DFT results

When CuFeIn2O5 [P-6m2, hexagonal] is calculated with r2SCAN+U+rVV10, the magnetic moment per formula unit is 0.00 μB.
When Zr7Pb2C6 [P-3m1, trigonal] is calculated with r²SCAN, the magnetic moment per formula unit is 0.00 μB.
When CaMg [Pm-3m, cubic] is calculated with r²SCAN, the magnetic moment per formula unit is 0.00 μB.
When Co3AuN [Pm-3m] is calculated with GGA-PBE, the magnetic moment per formula unit is 4.40 μB.
When VTaO4 [P2/c] is calculated with r²SCAN (remark: other calculations of this phase find no net moment), the magnetic moment per formula unit is 2.00 μB.
We ran DFT-LDA on MnPb [P213] (remark: another spin order may be lower) and found that its magnetic moment per formula unit is 3.84 μB.
We ran HSE on CsNaMnTe2 [I-4m2, tetragonal] (remark: another spin order may be lower) and found that its magnetic moment per formula unit is 5.0 μB.
We ran TPSS on Fe5Co4Ni [P4/m, tetragonal] (remark: another spin order may be lower) and found that its magnetic moment per formula unit is 21.38 μB.
We ran r²SCAN on W4Pd2C3 [P63/mmc, hexagonal] and found that its magnetic moment per formula unit is 0.00 μB.
We ran r²SCAN on V2CuGa4 [P4/mbm] and found that its magnetic moment per formula unit is 0.00 μB.
When Ge3AsP [C2/m, monoclinic] is calculated with HSE, the magnetic moment per formula unit is 0.00 μB.
We ran r²SCAN on BaCa2(AsO4)2 [R-3, rhombohedral] and found that its magnetic moment per formula unit is 0.00 μB.
When BaBe13 [Fm-3c, cubic] is calculated with GGA-PBEsol, the magnetic moment per formula unit is 0.00 μB.
We ran r²SCAN on TbNiGe2 [Cmcm, orthorhombic] (remark: 4f moments left out) and found that its magnetic moment per formula unit is 0.00 μB.
When ScHf6N8 [Fm-3m, cubic] is calculated with r²SCAN, the magnetic moment per formula unit is 0.00 μB.
When PbBi2NpO8 [Cmmm] is calculated with r²SCAN, the magnetic moment per formula unit is 0.60 μB.
When Ti3O4F [Cmcm, orthorhombic] is calculated with GGA-PBEsol (remark: the magnetic order is undecided), the magnetic moment per formula unit is 0.00 μB.
We ran r2SCAN+D4 on ScOI [C2/m] and found that its magnetic moment per formula unit is 0.00 μB.
We ran r2SCAN+rVV10 on Sn2OS3 [P21/m, monoclinic] and found that its magnetic moment per formula unit is 0.00 μB.
We ran HSE on CsGdCdSe3 [Cmcm] (remark: other calculations of this phase find no net moment) and found that its magnetic moment per formula unit is 7.00 μB.
We ran GGA-PBEsol on VNbO4 [Cmmm] (remark: other calculations of this phase find no net moment) and found that its magnetic moment per formula unit is 1.80 μB.
We ran r²SCAN on MgZn2CoTe4 [I-42m, tetragonal] and found that its magnetic moment per formula unit is 0.00 μB.
When Ba8HfZr7O24 [I4/mmm] is calculated with r²SCAN, the magnetic moment per formula unit is 0.00 μB.
We ran HSE on TlErTe2 [R-3m] (remark: not the ground state; doubtful: the run may have ended in a false, metastable or unconverged electronic or spin state) and found that its magnetic moment per formula unit is 2.79 μB.